Calculated properties

HSE06 gives RbNaFeBr4 [P2_1] a largest magnitude of the magnetisation integrated over one Fe-centred atomic sphere of 3.53 μB. r²SCAN+rVV10 gives AlTe [R-3m] a m*_DOS (electrons) of 1.4 m_e, an effective density of states at the conduction band edge at room temperature of 4.2e+19 cm^-3, an E_CB2 − E_CB1 of 0.44 eV, a hole effective mass mh* of 0.40 m_e, a valence band DOS mass of 0.66 m_e and a VB effective density of states at room temperature of 1.3e+19 cm^-3. r²SCAN gives the (0001) facet of AgCu8 [R-3] (18.8 Å thick film) a near-Fermi-level density of states (DOS, window half-width ≈ 0.2 eV) of 0.302 states/eV per atom. r²SCAN gives Ca3Al3NbSi2O14 [P321] an electric field gradient Vzz at Si of -2.65 ×10²¹ V/m² and a quadrupole asymmetry parameter for silicon of 0.00. r²SCAN predicts that Ca2La2MgTi3O12 [P1] has a highest longitudinal piezoelectric constant e of 4.77 C/m2, a maximum longitudinal piezoelectric coefficient d33* of 22.3 pC/N, a largest shear piezoelectric strain coefficient of 32.2 pC/N, a magnitude of the hydrostatic piezoelectric coefficient dh of 19.7 pC/N, an effective g33 along the optimum direction of 35.2 mV m/N and a maximum k_t² of 12.4 %. r²SCAN predicts that zircon-type LuPO4 has a hull distance of 0.0 meV atom⁻¹, a crystal binding energy relative to isolated atoms of 6.44 eV atom⁻¹ and a theoretical density of 6.52 g cm⁻³. Experiment gives it a density of 6.53 g/cm³. DD-RSH-CAM gives CdMgSSe [Cm] a calculated VBM–CBM gap of 3.35 eV. r²SCAN+rVV10 predicts that LaZn5 (10-10) on Er2O2Se (0001) has a d_min (film–substrate) of 2.08 Å and a potential step due to the interface dipole of 1.03 eV. r²SCAN+rVV10 predicts that RbLiPbCl6 [P312] has a calculated minimum vertical gap between the valence and conduction bands of 2.12 eV and a calculated band gap in the presence of spin-orbit coupling of 2.10 eV. r²SCAN predicts that CaAuSn [Pnma] has a volume-normalised absorption cross-section of a small spherical particle in water over 400–700 nm of 15 μm²/μm³ and a volume-normalised absorption cross-section of a small spherical particle in water over 700–1350 nm of 6.2 μm²/μm³. r²SCAN gives Sr2Sc4As3O2 [I4/mmm] a magnitude of e²qQ/h at the Sc site of 23.8 MHz, a highest pure quadrupole resonance frequency of scandium of 4.86 MHz, an electric field gradient Vzz at O of -0.39 ×10²¹ V/m², a quadrupole asymmetry parameter for oxygen of 0.00, a magnitude of e²qQ/h at the O site of 0.243 MHz and a highest pure quadrupole resonance frequency of oxygen of 0.073 MHz. r²SCAN+rVV10 gives amorphous AlSiON (24.3 at.% Al, 14.2 at.% Si, 54.7 at.% O and 6.8 at.% N) (remark: a learned potential made the glass) a vibrational specific heat (harmonic, T = 500 K) of 0.996 kJ/(kg K) and a vibrational specific heat (harmonic, T = 600 K) of 1.06 kJ/(kg K). PBEsol gives KNbS2 [P-6m2] a C13 of 34.26 GPa, a C33 of 164.3 GPa, a C44 of 43.71 GPa, a Poisson's ratio (Voigt–Reuss–Hill average) of 0.238, an isotropic aggregate VP of 5.856 km s⁻¹ and an isotropic aggregate VS of 3.433 km s⁻¹. r²SCAN+rVV10 gives Ca(NH3)2Cl2 [Imma] a bulk modulus divided by modulus of rigidity of 2.41, a longitudinal wave speed cL of 4.29 km s⁻¹, a transverse acoustic velocity of 2.22 km s⁻¹, a mean sound speed of 2.49 km s⁻¹, a θ_Debye of 315 K and a minimum lattice thermal conductivity of 0.88 W/(m·K). r²SCAN gives LiHgPO4 [P-42_1m] a clamped-ion dielectric permittivity ε(∞) of 3.31, a lattice contribution to the static dielectric constant of 4.88, a refractive index of 1.82, an optical birefringence of 0.165, a sub-gap reflectivity R of 0.084 and an optical polarizability of 8.91 Å³ per formula unit. MS-PBEl gives Ba4Te3Se [Im-3m] an average electron effective mass of 0.31 m_e. HSE06 predicts that a vacancy of Cu next to a vacancy of O in Cu2O [Pn-3m] has an association energy (energy released on pairing) for Fermi energy at mid-gap of -0.28 eV and an association energy (energy released on pairing) for Fermi energy at the conduction band edge of -0.28 eV. MS0 predicts that Li2RaGeSe4 [I-42m] has an average volume per atom of 26.7 Å3/atom. r²SCAN+U gives Ba2InMoO6 [R-3m] a spin splitting between the valence band edges of 1.93 eV and an energy separation between the spin-up and spin-down conduction band minima of 0.52 eV. SevenNet-l3i5 (machine-learned potential) predicts that In_Cu in L12 AuCu3 (1/24 substitution) has a substitution energy E_sub of 0.11 eV. r²SCAN predicts that V2CuC [P63/mmc] has a bulk modulus B0 of 188 GPa. r²SCAN+rVV10 shifted to the HSE06 gap gives ScPuI6 [C2/m] a n(0) of 2.07, a clamped-ion dielectric permittivity ε(∞) of 4.30, a real refractive index (589 nm) of 2.19, a double refraction at long wavelengths of 0.164, a Δn at 589 nm of 0.249 and an energy at which direct absorption first reaches 1 per micrometre of 2.75 eV. r²SCAN gives GaB3P2Sb2 [Cmm2] (remark: doubtful: differences from other cells or methods may come from unequal k-meshes, smearings or other settings) a mean linear expansion coefficient α at room temperature of 4.957 ppm/K and an average Grüneisen parameter at room temperature of 0.834. HSE06 gives MgHgTh2N4 [Pmm2] a lowest zone-center optical phonon frequency (negative if imaginary) of 50.22 cm^-1.